First-principles data

| formula | space group | theory | remark | result |
|---|---|---|---|---|
| Al<sub>5</sub>Ni<sub>4</sub>Pt | P4/mmm | PET-OMat-S (machine-learned potential) | - | conventional cell volume 125.6 Å³; number of formula units Z 1 |
| Cd3Zn2Se2Te3 | Imm2 | DFT-r2SCAN | - | conventional cell volume (20 atoms) 596.6 Å³ |
| CuMgSb | Pnma | DFT-r2SCAN | - | conventional cell volume (Z = 4) 234.2 Å³ |
| LaSbSiO<sub>6</sub> | P-6c2 | HSEsol | - | conventional cell volume (18 atoms) 221.4 Å³; volume per atom 12.30 Å³ |
| GaNiV<sub>4</sub> | Cmmm | HISS | - | conventional cell volume 153.9 Å³; number of atoms in the cell 12 |
| trimanganese silicide | Pm-3n | MS-B86bl | doubtful | conventional cell volume (8 atoms) 85.66 Å³ |
| GaVC2 | P63mc | PET-MAD-S 1.6 (machine-learned potential) | - | conventional cell volume (Z = 2) 95.77 Å³ |
| AgK<sub>2</sub>Sb | Cmcm | WC | - | conventional cell volume (16 atoms) 529.0 Å³ |
| CaY2Au4Al | R-3m | DFT-r2SCAN | - | conventional cell volume (hexagonal axes) 513.4 Å³; number of atoms in the cell 24; volume per atom 21.39 Å³ |
| perovskite-type Rh<sub>3</sub>YB | - | DFT (LDA) | - | conventional cell volume (Z = 1) 69.94 Å³ |
| ordered SnS<sub>0.5</sub>Se<sub>0.5</sub> | Cm | DFT-r2SCAN | doubtful: the cell's symmetry or starting geometry may have kept it from a lower structure | conventional cell volume 210.5 Å³; number of atoms in the cell 8; volume per atom 26.32 Å³ |
| HfTiSiGe | Pm | DFT-r2SCAN | - | conventional cell volume 131.4 Å³; number of formula units Z 2 |
| ordered Ge<sub>0.25</sub>Si<sub>0.75</sub> | P3m1 | PET-OMat-S (machine-learned potential) | - | conventional cell volume 253.7 Å³; number of atoms in the cell 12 |
| Ga<sub>3</sub>Au<sub>2</sub>Ca | P6/mmm | DFT-PBEsol | - | conventional cell volume 112.8 Å³; number of formula units Z 1 |
| MnGa4 | Im-3m | PBE0 | - | conventional cell volume (Z = 2) 179.5 Å³ |
| Pt<sub>3</sub>SrSi<sub>2</sub> | P6/mmm | DFT-r2SCAN | - | conventional cell volume (Z = 1) 105.5 Å³ |
| GaInZnMg<sub>2</sub> | P2<sub>1</sub>/m | DFT-r2SCAN | - | conventional cell volume 205.8 Å³; number of formula units Z 2 |
| PbHgF4 | P4/mmm | DFT-r2SCAN | - | conventional cell volume (Z = 1) 93.72 Å³ |
| VRhBa<sub>3</sub>O<sub>7</sub> | I4mm | optB88-vdW | - | conventional cell volume (24 atoms) 346.7 Å³ |
| AlCdZnNaSe<sub>3</sub>S | P1 | DFT (LDA) | - | conventional cell volume 191.2 Å³; number of atoms in the cell 8 |
| Al<sub>2</sub>Cd<sub>2</sub>ZnTe<sub>6</sub> | P1 | PET-MAD-S 1.6 (machine-learned potential) | - | conventional cell volume (Z = 1) 362.1 Å³ |
| silver hollandite (Mn<sub>4</sub>AgO<sub>8</sub>) | - | DFT-HSE06 | - | conventional cell volume 274.3 Å³; number of formula units Z 2; volume per atom 10.55 Å³ |
| ScMn2Si | C2 | DFT-r2SCAN | - | conventional cell volume (Z = 6) 368.6 Å³ |
| V<sub>2</sub>HfSrO<sub>8</sub> | P-3m1 | r²SCAN+D3(BJ) | - | conventional cell volume 184.8 Å³; number of formula units Z 1 |